Computed values

Compound, Space group, System, Functional, Remark, Result
(NH4)2MnF6, P63mc, -, r²SCAN+U+rVV10, -, depth of the opposite-spin VBM below the overall VBM 0.23 eV; energy separation between the spin-up and spin-down conduction band minima 0.68 eV
Rb3SrHg2F9, P-3m1, -, HSE, -, calculated electronic band gap 3.94 eV
Al5P2As2Sb, R3m, -, B1WC, -, calculated smallest valence-to-conduction band gap at the same k-point 1.549 eV
ordered VTe0.5Se1.5, P-6m2, -, r²SCAN+rVV10, -, NN V–Se separation 2.51 Å; NN V–Te separation 2.67 Å
Fe2(SO4)3, R-3, "(10-14) surface, ending in O over Fe2O3", r²SCAN+U, -, E − E_VBM of occupied surface states 0.16 eV; surface LUMO depth below the bulk conduction band minimum 0.24 eV; average surface stress (fxx + fyy)/2 (positive in tension) 0.4 N/m
C12H10Cl3N2Sb, P-1, -, r²SCAN+rVV10, -, elastic constant C45 -0.1 GPa; elastic constant C46 1.2 GPa; elastic constant C56 -0.1 GPa
Si2O3Se, Ima2, -, r²SCAN, -, shear modulus 26 GPa; elastic modulus 58 GPa
Hf3CrAl3Ge2, P-62m, -, r²SCAN, "metallic, and in good metals electrons carry most of the heat", B/G 1.86; longitudinal acoustic velocity 5.04 km s⁻¹; S-wave velocity VS 2.82 km s⁻¹; vm 3.14 km s⁻¹; characteristic Debye temperature Θ 364 K; theoretical minimum κL 0.90 W/m-K
potassium uranate, I4/mmm, -, r²SCAN, -, calculated electronic band gap 2.24 eV
AuAg4Al (010) surface, Cmmm, 6.3 Å thick, GGA-PBEsol, "doubtful: the k-mesh, or the interpolation on it, may be too coarse", electron work function 4.53 eV
PbHgSe, Cmme, "wavelength: 633, thickness: 10", "r²SCAN, from the optical spectrum", -, Drude plasma energy ħω_p 3.21 eV
La6IrPd5, Immm, -, r²SCAN, -, ΔHf -0.77 eV per atom
gallium niobate, C2/m, absolute temperature 600 K, r²SCAN, -, lattice contribution to the thermal conductivity along a within one grain of size 100 nm 2.8 W/m-K; lattice thermal conductivity along the b axis within a single 100 nm grain 4.5 W/m-K; c-axis κph within one 100 nm crystallite 3.2 W/m-K
Ni4Cu5, I4/mmm, -, GGA-PBEsol, -, transverse wave speed cT in a polycrystalline solid 2.818 km s⁻¹; Debye temperature ΘD from the average sound velocity 425.1 K
C9H11N3O2S, Cc, -, r²SCAN+rVV10, -, E_hull 220 meV atom⁻¹; energy of cohesion 4.73 eV per atom; density 1.58 g/cm^3
Ba3SrAu2O, Immm, -, MACE-MPA-0 (machine-learned potential), -, volume 33.3 Å3/atom